A15 V₃Rh by r2SCAN => smallest vanadium–vanadium separation d_min 2.37 Å, NN V–Rh separation 2.65 Å
tetragonal ThNBr (#129) by r2SCAN+rVV10 => ratio of bulk to shear moduli (K/G) 1.50, longitudinal speed of sound 3.65 km s⁻¹, shear wave velocity 2.17 km s⁻¹, mean acoustic wave velocity 2.40 km s⁻¹, θD 258 K, minimum phonon thermal conductivity 0.58 W/m·K
Sr2Co3 (P-3m1) by r2SCAN+rVV10 => occupation n_3d per Co atom 7.8, occupied Co 3d band center relative to the Fermi level -2.51 eV
Ca2AuZn (Amm2) by r2SCAN => fraction of daylight transmitted by a 10-nm-thick film 51 %, spectral width of the indefinite-permittivity range 0.00 eV, mean interband ε″ (800–2500 nm) 32
tetragonal Ti₂Rh₉Zn (#123) by r2SCAN => free-carrier plasma frequency 5.01 eV, rms Fermi velocity ⟨v_F²⟩^(1/2) 3.65 ×10⁵ m/s, resistivity–mean free path product (ρλ) 8.21 ×10⁻¹⁶ Ω m², smallest intraband plasma frequency 4.29 eV, largest intraband plasma frequency 5.34 eV, electrical resistivity times electron mean free path (ρ·λ) for transport along the best axis 7.37 ×10⁻¹⁶ Ω m²
Sc2S3 (C2/m) by r2SCAN => atomic volume 21.7 Å3/atom
FeNi2Pd9 (P4/mmm) by r2SCAN => magnetic moment 0.72 μB/atom
rhombohedral YTi₂Zn₉ (#166) by r2SCAN => μ0M 0.18 T, DOS spin polarization at EF -4 %